Calculated properties

Sc4AuGa3 in P4/mmm was studied in r2SCAN, where its number of electrons in occupied 4p states per Ga atom equals 2.4 and its mean energy of the filled gallium 4p states measured from the Fermi level equals -2.77 eV.
GaLi₄O₆Sb in C2 was studied in r2SCAN, where its number of electrons in occupied 4s states per Ga atom equals 0.5, its barycentre of the filled part of the Ga 4s band referenced to the valence band edge Ev equals -5.11 eV, its number of electrons in occupied 4p states per Ga atom equals 0.8, its barycentre of the filled part of the Ga 4p band referenced to the valence band edge Ev equals -3.19 eV, its number of electrons in occupied 5s states per Sb atom equals 0.7 and its barycentre of the filled part of the Sb 5s band referenced to the valence band edge Ev equals -7.18 eV.
AlMg₁₄NiO₁₆ in Pmmm was studied in r2SCAN+U, where its number of electrons in occupied 3d states per Ni atom equals 8.9, its barycentre of the filled part of the Ni 3d band referenced to the valence band edge Ev equals -1.59 eV, its number of electrons in occupied 3p states per Al atom equals 0.7, its barycentre of the filled part of the Al 3p band referenced to the valence band edge Ev equals -7.41 eV, its number of electrons in occupied 2p states per O atom equals 5.5 and its barycentre of the filled part of the O 2p band referenced to the valence band edge Ev equals -5.63 eV.
Within r2SCAN, HfIrPdSc in F4̄3m is found to have a number of electrons in occupied 4d states per Pd atom of 9.2 and a mean energy of the filled palladium 4d states measured from the Fermi level of -3.99 eV.
FeNi9Cu2 in P4/mmm was studied in r2SCAN, where its number of electrons in occupied 3d states per Fe atom equals 6.6, its mean energy of the filled iron 3d states measured from the Fermi level equals -3.65 eV, its number of electrons in occupied 3d states per Ni atom equals 8.8, its mean energy of the filled nickel 3d states measured from the Fermi level equals -2.15 eV, its number of electrons in occupied 3d states per Cu atom equals 9.7 and its mean energy of the filled copper 3d states measured from the Fermi level equals -3.12 eV.
Au₅Pt₃ in Cmmm was studied in r2SCAN, where its number of electrons in occupied 5d states per Pt atom equals 9.2, its mean energy of the filled platinum 5d states measured from the Fermi level equals -2.47 eV, its number of electrons in occupied 5d states per Au atom equals 9.7 and its mean energy of the filled gold 5d states measured from the Fermi level equals -4.21 eV.
Within r2SCAN, CdO₄Rb₂Sn in I4̄ is found to have a number of electrons in occupied 4p states per Rb atom of 6.0, a barycentre of the filled part of the Rb 4p band referenced to the valence band edge Ev of -9.41 eV, a number of electrons in occupied 4d states per Cd atom of 10, a barycentre of the filled part of the Cd 4d band referenced to the valence band edge Ev of -6.19 eV, a number of electrons in occupied 5s states per Sn atom of 0.7 and a barycentre of the filled part of the Sn 5s band referenced to the valence band edge Ev of -5.26 eV.
Within r2SCAN, TaCoNiGa in F-43m is found to have a number of electrons in occupied 4s states per Ga atom of 1.1, a mean energy of the filled gallium 4s states measured from the Fermi level of -8.28 eV, a number of electrons in occupied 4p states per Ga atom of 2.7 and a mean energy of the filled gallium 4p states measured from the Fermi level of -4.23 eV.
F₆LiRhSr in P312 was studied in r2SCAN, where its number of electrons in occupied 4d states per Rh atom equals 7.1, its barycentre of the filled part of the Rh 4d band referenced to the valence band edge Ev equals -1.76 eV, its number of electrons in occupied 2p states per F atom equals 5.7 and its barycentre of the filled part of the F 2p band referenced to the valence band edge Ev equals -4.16 eV.
Am₆O₁₂V in R3̄ was studied in r2SCAN, where its number of electrons in occupied 6d states per Am atom equals 1.2, its mean energy of the filled americium 6d states measured from the Fermi level equals -4.65 eV, its number of electrons in occupied 5f states per Am atom equals 6.2, its mean energy of the filled americium 5f states measured from the Fermi level equals -1.09 eV, its number of electrons in occupied 3d states per V atom equals 2.9 and its mean energy of the filled vanadium 3d states measured from the Fermi level equals -4.30 eV.
Al₄Cu₅Zn in P4/mmm was studied in r2SCAN, where its number of electrons in occupied 3d states per Cu atom equals 9.7, its mean energy of the filled copper 3d states measured from the Fermi level equals -4.45 eV, its number of electrons in occupied 3d states per Zn atom equals 10, its mean energy of the filled zinc 3d states measured from the Fermi level equals -8.10 eV, its number of electrons in occupied 3p states per Al atom equals 2.6 and its mean energy of the filled aluminum 3p states measured from the Fermi level equals -4.90 eV.
CuPaPb₂S₅ in Cmc2₁ was studied in r2SCAN, where its number of electrons in occupied 5f states per Pa atom equals 1.7, its barycentre of the filled part of the Pa 5f band referenced to the valence band edge Ev equals -1.89 eV, its number of electrons in occupied 3p states per S atom equals 4.6 and its barycentre of the filled part of the S 3p band referenced to the valence band edge Ev equals -2.84 eV.
CuO₈P₂SrZn in P1̄ was studied in r2SCAN+U, where its number of electrons in occupied 2p states per O atom equals 5.1 and its barycentre of the filled part of the O 2p band referenced to the valence band edge Ev equals -2.91 eV.
Ge₄Ir₃Y₂ in Cmce was studied in r2SCAN, where its number of electrons in occupied 4d states per Y atom equals 2.2, its mean energy of the filled yttrium 4d states measured from the Fermi level equals -3.06 eV, its number of electrons in occupied 5d states per Ir atom equals 8.0, its mean energy of the filled iridium 5d states measured from the Fermi level equals -3.18 eV, its number of electrons in occupied 4s states per Ge atom equals 1.4 and its mean energy of the filled germanium 4s states measured from the Fermi level equals -9.37 eV.
AgF₁₁Pt₂ in I4/mcm was studied in r2SCAN, where its number of electrons in occupied 4d states per Ag atom equals 9.7, its mean energy of the filled silver 4d states measured from the Fermi level equals -0.92 eV, its number of electrons in occupied 5d states per Pt atom equals 7.1, its mean energy of the filled platinum 5d states measured from the Fermi level equals -4.27 eV, its number of electrons in occupied 2p states per F atom equals 5.5 and its mean energy of the filled fluorine 2p states measured from the Fermi level equals -3.42 eV.
Within r2SCAN+U, MoO₆Sr₂Zr in P2₁/c is found to have a number of electrons in occupied 4d states per Zr atom of 1.9, a barycentre of the filled part of the Zr 4d band referenced to the valence band edge Ev of -4.41 eV, a number of electrons in occupied 4d states per Mo atom of 3.7, a barycentre of the filled part of the Mo 4d band referenced to the valence band edge Ev of -3.85 eV, a number of electrons in occupied 2p states per O atom of 5.1 and a barycentre of the filled part of the O 2p band referenced to the valence band edge Ev of -3.48 eV.